r2SCAN+rVV10 predicts that BNiSb2 (Cmmm) has a ρ of 7.16 g/cm^3, a crystal binding energy relative to isolated atoms of 4.26 eV/atom and a DOS at E_F of 0.40 per eV per atom.

In the lab, AgNbO3 (phase not stated) shows a density of 6.8 g/cm³ (theoretical (X-ray) density). DFT (r2SCAN) predicts that orthorhombic AgNbO3 (Pbcm) has a ρ of 6.75 g/cm^3, a formation energy ΔE_cp relative to the most competing phases of 15 meV per atom and a crystal binding energy relative to isolated atoms of 5.64 eV/atom.

DFT (r2SCAN) predicts that Sc2HfN2 (Immm) has a ρ of 7.06 g/cm^3, a formation energy ΔE_cp relative to the most competing phases of 93 meV per atom, a crystal binding energy relative to isolated atoms of 6.47 eV/atom and a DOS at E_F of 0.49 per eV per atom.

DFT (r2SCAN) gives the Y-Zr-Pt compound YZrPt (P4/nmm) a ρ of 8.552 g/cm^3, an average nearest-neighbor distance ⟨d_NN⟩ of 2.745 Å, a lattice parameter a of 4.655 Å, a lattice parameter c of 6.724 Å and a mean bond length between the Zr site and its 4 nearest neighbours of 2.707 Å.

DFT (r2SCAN) predicts that Fe44Co27Ta17Nb12 metallic glass (at.%) (remark: a learned potential made the glass) has a mass density of 10.3 g/cm^3.

r2SCAN+rVV10 gives a-(Ta2O5)0.786(SiO2)0.214 (remark: a learned potential made the glass) a mass density of 6.818 g/cm^3, a tensile modulus of 85.378 GPa, an average cation coordination of 5.322, a mean bond distance of 1.918 Å and a formation energy of -3.011 eV/atom.

r2SCAN+rVV10 predicts that a-(In2O3)0.653(GeO2)0.347 (remark: a learned potential made the glass) has a mass density of 6.386 g/cm^3, a tensile modulus of 98.377 GPa, an average cation coordination of 5.434, a mean bond distance of 2.095 Å and a formation energy of -1.779 eV/atom.

DFT (r2SCAN) gives the calcium titanium oxide CaTi2O5 (Cmcm) a ρ of 3.83 g/cm^3, a formation energy ΔE_cp relative to the most competing phases of 29 meV per atom and a crystal binding energy relative to isolated atoms of 6.59 eV/atom.

DFT (r2SCAN) gives ordered LaPt2Ge1.5Si0.5 (P-4m2) a ρ of 11.3 g/cm^3.

DFT (r2SCAN) gives the hafnium osmium germanide Hf2Os3Ge (R-3m) a ρ of 16.86 g/cm^3, a formation energy ΔE_cp relative to the most competing phases of 230 meV per atom, a crystal binding energy relative to isolated atoms of 7.19 eV/atom and a DOS at E_F of 0.78 per eV per atom.

r2SCAN+U predicts that the nickel indium oxide Ni2In4O9 (Cmcm) has a ρ of 6.73 g/cm^3 and a formation energy ΔE_cp relative to the most competing phases of 123 meV per atom.

DFT (r2SCAN) predicts that the iron germanide Fe4Ge (I4/m) has a ρ of 8.09 g/cm^3.

DFT (r2SCAN) gives RhTi2Se4 (C2/m) a ρ of 6.40 g/cm^3, a formation energy ΔE_cp relative to the most competing phases of 44 meV per atom, a crystal binding energy relative to isolated atoms of 4.64 eV/atom and a DOS at E_F of 0.53 per eV per atom.

r2SCAN+rVV10 gives the Cs-Au compound Cs2Au3 (Immm) a ρ of 8.13 g/cm^3, a formation energy ΔE_cp relative to the most competing phases of 56 meV per atom, a crystal binding energy relative to isolated atoms of 2.83 eV/atom and a DOS at E_F of 0.13 per eV per atom.

r2SCAN+rVV10 predicts that a-Al0.5Hf0.5O0.7N0.7 (remark: a learned potential made the glass) has a mass density of 6.93 g/cm^3.

r2SCAN+rVV10 predicts that the Zr-In compound Zr8In (Cmcm) (treated as non-magnetic) has a ρ of 6.81 g/cm^3, a crystal binding energy relative to isolated atoms of 5.71 eV/atom and a DOS at E_F of 0.71 per eV per atom.

DFT (r2SCAN) gives the Gd-Zn-In compound GdZnIn (P63/mmc) a ρ of 8.15 g/cm^3.

DFT (r2SCAN) gives the strontium nickel tin silicide SrNiSn2Si (I4mm) a ρ of 6.237 g/cm^3, an average nearest-neighbor distance ⟨d_NN⟩ of 2.591 Å, a lattice parameter a of 4.580 Å, a lattice parameter c of 10.45 Å and an average first-shell bond length around the Ni site of 2.224 Å.

r2SCAN+rVV10 predicts that a-(SiO2)0.561(Bi2O3)0.273(La2O3)0.165 (remark: a learned potential made the glass) has a mass density of 5.934 g/cm^3, a tensile modulus of 59.6 GPa, an average cation coordination of 5.14, a mean bond distance of 2.169 Å and a formation energy of -2.61 eV/atom.

DFT (r2SCAN) gives the Yb-Pt-In-Ga compound YbPtInGa (Cmc21) a ρ of 11.29 g/cm^3, a formation energy ΔE_cp relative to the most competing phases of 25 meV per atom, a crystal binding energy relative to isolated atoms of 4.09 eV/atom and a DOS at E_F of 0.84 per eV per atom.

DFT (r2SCAN) gives the zirconium boride Zr5B3 (R-3m) a ρ of 6.33 g/cm^3, a formation energy ΔE_cp relative to the most competing phases of 17 meV per atom, a crystal binding energy relative to isolated atoms of 6.46 eV/atom and a DOS at E_F of 0.44 per eV per atom.

DFT (r2SCAN) predicts that C3GePb2SiSn (P1) has a ρ of 7.681 g/cm^3, an average nearest-neighbor distance ⟨d_NN⟩ of 2.103 Å, a lattice parameter a of 5.286 Å, a b-axis lattice constant of 5.303 Å, a lattice parameter c of 6.267 Å and an average distance between Si and its 3 nearest neighbours of 1.909 Å.

DFT (r2SCAN) gives the Co-Ag-Sn compound CoAg2Sn4 (C2/m) a ρ of 8.386 g/cm^3, an average nearest-neighbor distance ⟨d_NN⟩ of 2.634 Å, a lattice parameter a of 12.82 Å, a b-axis lattice constant of 4.145 Å, a lattice parameter c of 5.691 Å and a lattice parameter β (conventional cell) of 100.9 deg.

r2SCAN+rVV10 predicts that non-crystalline SiO0.71N0.86 (remark: a learned potential made the glass) has a mass density of 2.82 g/cm^3.

a learned potential gives a-Si0.69Al0.31O1.208N0.425 a mass density of 2.636 g/cm^3, an atomic density of 78.813 atoms/nm³ and a mean coordination of the cations of 4.066.

r2SCAN+rVV10 gives a-As27Sb23Se50 (at.%) (remark: a learned potential made the glass) a mass density of 4.97 g/cm^3.

hybrid DFT (HSE06) predicts that monoclinic GaAlO3 (C2/m) has a ρ of 4.89 g/cm^3 and a formation energy ΔE_cp relative to the most competing phases of 1 meV per atom.

r2SCAN+rVV10 gives LaRh6Sb4 (P-6m2) a ρ of 10.28 g/cm^3, a formation energy ΔE_cp relative to the most competing phases of -11 meV per atom, a crystal binding energy relative to isolated atoms of 5.25 eV/atom and a DOS at E_F of 0.52 per eV per atom.

When Ca2K2O12S3 (P213) is measured, the density is 2.615 g/cm³ (calcium langbeinite, cubic, high-temperature phase, above 184 C, X-ray). DFT (r2SCAN) gives langbeinite-type Ca2K2O12S3 (P213) a ρ of 2.58 g/cm^3.

r2SCAN+rVV10 gives the zinc titanium niobium oxide ZnTiNb2O8 (C2/c) a ρ of 5.40 g/cm^3 and a crystal binding energy relative to isolated atoms of 6.44 eV/atom.

hybrid DFT (HSE06) predicts that Tm2TeO6 (P42/mnm) has a ρ of 7.94 g/cm^3 and a formation energy ΔE_cp relative to the most competing phases of 53 meV per atom.

DFT (r2SCAN) predicts that Co89B11 metallic glass (at.%) (remark: a learned potential made the glass) has a mass density of 8.647 g/cm^3, a mean coordination number of 12.315, a mean bond distance of 2.438 Å and a formation energy of 0.080 eV/atom.